Computed values

When Au4PtSr (P-6m2) is calculated with SevenNet-l3i5 (machine-learned potential), the volume of the conventional unit cell (Z = 1) is 128.7 Å³.

When Al2RuTi (F-43m) is calculated with AM05, the unit cell volume is 226.2 Å³, the number of atoms in the cell is 16 and the volume per atom is 14.14 Å³.

We ran PBEsol on Bi2Rb3 (C2/c) and found that its unit cell volume is 898.8 Å³ and its number of atoms in the cell is 20.

We ran r2SCAN+U on FK5Ni2O4 (I4/mmm) and found that its cell volume V is 468.7 Å³ and its number of formula units Z is 2.